Calculated properties

r2SCAN run on Ti₂FeCu (space group P4/mmm, #123) finished: single-crystal elastic constant C11 = 207 GPa, single-crystal elastic constant C12 = 100 GPa, single-crystal elastic constant C13 = 106 GPa, single-crystal elastic constant C33 = 200 GPa, single-crystal elastic constant C44 = 55.7 GPa, single-crystal elastic constant C66 = 61.3 GPa
r2SCAN run on Ni₂IrPd (space group P4/mmm, #123) finished: single-crystal elastic constant C11 = 379 GPa, single-crystal elastic constant C12 = 150 GPa, single-crystal elastic constant C13 = 183 GPa, single-crystal elastic constant C33 = 289 GPa, single-crystal elastic constant C44 = 137 GPa, single-crystal elastic constant C66 = 87.0 GPa
r2SCAN run on CaYCuSe₃ (space group P2₁/m, #11) finished: single-crystal elastic constant C11 = 74.3 GPa, single-crystal elastic constant C12 = 28.9 GPa, single-crystal elastic constant C13 = 50.2 GPa, single-crystal elastic constant C22 = 123 GPa, single-crystal elastic constant C23 = 31.1 GPa, single-crystal elastic constant C33 = 67.6 GPa
r2SCAN run on V₂ZnC MAX phase finished: single-crystal elastic constant C11 = 332 GPa, single-crystal elastic constant C12 = 115 GPa, single-crystal elastic constant C13 = 101 GPa, single-crystal elastic constant C33 = 288 GPa, single-crystal elastic constant C44 = 115 GPa